Task: estimate the DFT (r2SCAN) result for orthorhombic Nb4Mn2Ge in Cmmm.
Answer: unit-cell volume (14 atoms) 224.6 Å³

Q: What does DFT-PBE give for trigonal Cd3SSe2 in P3m1?
A: The unit-cell volume is 171.2 Å³ and the number of atoms in the cell is 6.